DFT results

With PBEsol+DMFT, we obtain for trigonal TiMn₂O₆ (101̄0) [#162] (12.4 Å thick film) (remark: not the ground state) a maximum long-time d-shell magnetic moment in the paramagnetic phase of 2.890 μ_B and a largest instantaneous d-shell magnetic moment of 3.103 μ_B.
With PET-OMAD-S (machine-learned potential), we obtain for monoclinic AlIn₂Te₂S₂ [#8] (remark: without LO-TO splitting) a top zone-centre optical mode of 302 cm-1.